Calculated properties

r2SCAN+SOC gives Ni2Pd5Au5 (space group C2/m) a spin magnetisation of 0.15 T.

r2SCAN predicts that Nb2Co2Pt (space group P4/mbm) has a per-atom electron population of the occupied Nb(4d) states of 4.3, a mean energy of the filled niobium 4d states measured from the Fermi level of -2.99 eV, a per-atom electron population of the occupied Co(3d) states of 7.8, a mean energy of the filled cobalt 3d states measured from the Fermi level of -2.28 eV, a per-atom electron population of the occupied Pt(5d) states of 8.8 and a mean energy of the filled platinum 5d states measured from the Fermi level of -3.93 eV.